DFT results

At the r²SCAN level, Pt3Ag3Au [P63/m, No. 176] shows a 5d orbital population per Pt atom (occupied states) of 9.1, a DOS-weighted average of E − E_F over occupied Pt 5d states of -2.68 eV, a 4d orbital population per Ag atom (occupied states) of 9.8, a DOS-weighted average of E − E_F over occupied Ag 4d states of -4.40 eV, a 5d orbital population per Au atom (occupied states) of 9.8 and a DOS-weighted average of E − E_F over occupied Au 5d states of -4.17 eV.
At the r²SCAN level, Cu4Au3Zn [Immm, No. 71] shows a 3d orbital population per Cu atom (occupied states) of 9.8, a DOS-weighted average of E − E_F over occupied Cu 3d states of -2.67 eV, a 5d orbital population per Au atom (occupied states) of 9.8, a DOS-weighted average of E − E_F over occupied Au 5d states of -5.08 eV, a 3d orbital population per Zn atom (occupied states) of 10 and a DOS-weighted average of E − E_F over occupied Zn 3d states of -7.82 eV.